Computed values

r2SCAN predicts that PdAcO3 (Pnma) has a magnetic moment per formula unit of 0.00 μB.
r2SCAN predicts that AlCu2Ca2 (Immm) has a magnetic moment per formula unit of 0.00 μB.
HSE06 gives B4AsP3 (P-43m) a magnetic moment per formula unit of 0.00 μB.
r2SCAN+rVV10 predicts that Cu2CaKCl6 (P-1) has a magnetic moment per formula unit of 1.0 μB.
r2SCAN gives SnCs2F4 (Fmm2) a magnetic moment per formula unit of 0.00 μB.
PBE gives CdNi3Ge4O8 (Pm) (remark: not the ground state) a magnetic moment per formula unit of 6.00 μB.
r2SCAN+rVV10 gives BiTlS2 (R-3m) a magnetic moment per formula unit of 0.00 μB.
PBEsol predicts that MnSr3N3 (Cmcm) has a magnetic moment per formula unit of 0.00 μB.
HSE06 gives VCrO4 (I4_1md) a magnetic moment per formula unit of 3.0 μB.
r2SCAN+rVV10 predicts that GaLiH4 (P2_1/c) has a magnetic moment per formula unit of 0.00 μB.
r2SCAN gives Fe3Zn (Pm-3m) a magnetic moment per formula unit of 7.79 μB.
r2SCAN+rVV10 gives SiClF3 (P21) a magnetic moment per formula unit of 0.00 μB.
mBEEF predicts that CeAu4Zn2 (I4/mmm) (remark: other calculations of this phase find no net moment) has a magnetic moment per formula unit of 1.11 μB.
r2SCANh predicts that Al31CdAs31Po (R3m) has a magnetic moment per formula unit of 0.00 μB.
PBE+U predicts that Y2EuSe4 (Pnma) (remark: other calculations of this phase find no net moment) has a magnetic moment per formula unit of 7.0 μB.
r2SCAN+rVV10 gives LaI2Br (P-1) a magnetic moment per formula unit of 0.00 μB.
PBEsol predicts that VNbO4 (Cmmm) (remark: other calculations of this phase find no net moment) has a magnetic moment per formula unit of 1.81 μB.
r2SCAN predicts that AuPt2Cr (P4/mmm) has a magnetic moment per formula unit of 3.38 μB.
PBE predicts that BaNi2F6 (Fm-3m) has a magnetic moment per formula unit of 0.00 μB.
r2SCAN+rVV10 gives NbNa2CsSe4 (I-42m) a magnetic moment per formula unit of 0.00 μB.
HSE12s gives Zn12Fe (Im-3) (remark: another spin order may be lower) a magnetic moment per formula unit of 3.05 μB.
AM05 gives Mn2CoSn3 (Cmmm) a magnetic moment per formula unit of 4.99 μB.
r2SCAN predicts that BiAuNa2 (P6_3/mmc) has a magnetic moment per formula unit of 0.00 μB.
r2SCAN gives AlAu2Lu (Fm-3m) a magnetic moment per formula unit of 0.00 μB.
r2SCAN gives Ba2MnAs2 (Ibam) a magnetic moment per formula unit of 0.00 μB.
r2SCAN+rVV10 gives AgIn7Te4Se16 (I-4) a magnetic moment per formula unit of 1.99 μB.
r2SCAN predicts that Tl2ZnSnS4 (I-42m) has a magnetic moment per formula unit of 0.00 μB.
r2SCAN predicts that rock-salt LaN (Fm-3m) has a magnetic moment per formula unit of 0.00 μB.
r2SCAN gives La4O4NF (P2/m) a magnetic moment per formula unit of 0.00 μB.
PBE gives Co4C (Pm-3m) a magnetic moment per formula unit of 6.01 μB.
r2SCAN+rVV10 predicts that thortveitite-type V2Zn2O7 has a magnetic moment per formula unit of 0.00 μB.
r2SCAN gives Ba4Zn2SiSb3 (Cm) a magnetic moment per formula unit of 0.00 μB.